DFT results

α-Sn (space group Fd-3m) by AM05 => cell volume V 284.7 Å³, number of atoms in the cell 8, volume per atom 35.58 Å³
Na-Ba-Sr-Pt compound NaBaSrPt (space group P3m1) by r²SCAN+rVV10 => cell volume V 168.2 Å³, number of formula units Z 1, volume per atom 42.05 Å³
NbSTe (space group P-6m2) by PBE+D3(BJ) => cell volume V 128.8 Å³, number of atoms in the cell 6, volume per atom 21.47 Å³
Cu-Cd-Sn compound Cu2CdSn (space group P-6m2) by DFT (PBE) => cell volume V 76.50 Å³, number of formula units Z 1, volume per atom 19.13 Å³
vacancy-ordered double perovskite Cs2TeCl6 by HSE06 hybrid DFT => cell volume V 1235 Å³, number of atoms in the cell 36
calcium osmium sulfide (CaOsS3) (space group Pm-3m) by MACE-MPA-0 (machine-learned potential) => cell volume V (5 atoms) 104.3 Å³
sodium cadmium iodide (NaCdI3) (space group C2/m) by r²SCAN+D3(BJ) => cell volume V (20 atoms) 721.3 Å³
mercury lead tin sulfide (HgPb2SnS4) (space group P2/m) by r2SCAN meta-GGA => cell volume V (8 atoms) 196.9 Å³
tin platinum selenide (Sn2PtSe6) (space group P-31m) by vdW-DF2 => cell volume V (9 atoms) 256.1 Å³, volume per atom 28.46 Å³
lanthanum magnesium beryllium silicide (La3Mg2Be2Si4) (space group Pmmm) by r2SCAN meta-GGA => cell volume V (11 atoms) 230.4 Å³
BaNi2(AsO4)2 (space group R-3) by DFT (PBE) => cell volume V (hexagonal axes, Z = 3) 525.3 Å³
silver nickel sulfide (AgNiS2) (space group P63/mmc) by r2SCAN meta-GGA => cell volume V 139.6 Å³, number of formula units Z 2
AlB5P6 (space group P-62m) by DFT-LDA => cell volume V 196.1 Å³, number of formula units Z 1
rubidium lithium oxide (RbLi5O6) (space group Imm2) by r2SCAN meta-GGA => cell volume V 270.8 Å³, number of formula units Z 2
sodium niobium sulfide (NaNbS2) (space group P-6m2) by DFT (PBEsol) => cell volume V (4 atoms) 70.16 Å³
Heusler Ni2ZrAl by OFR2 => cell volume V (16 atoms) 223.4 Å³